SevenNet-l3i5 (machine-learned potential) gives LaRh3B2 (P6/mmm) a volume of the conventional unit cell of 83.40 Å³ and a number of formula units Z of 1. r2SCAN+D3(BJ)-ATM gives V$_3$TaZn$_6$O$_{16}$ (Cm, #8) a volume of the conventional unit cell of 585.2 Å³, a number of atoms in the cell of 52 and a volume per atom of 11.25 Å³. rev-vdW-DF2 predicts that WVTi$_2$Si$_8$ (C222, #21) has a volume of the conventional unit cell (24 atoms) of 325.9 Å³. r2SCAN meta-GGA gives CoAl (cobalt monoaluminide) (P3m1, #156) a volume of the conventional unit cell (Z = 3) of 75.69 Å³ and a volume per atom of 12.61 Å³.